Calculated properties

Task: estimate the r²SCAN with HSE06 band edges result for substitutional nitrogen on the selenium site in FeSbSe (#14).
Answer: (3+/2+) defect level above the top of the valence band 0.28 eV and (3+/2+) defect level below the bottom of the conduction band 0.89 eV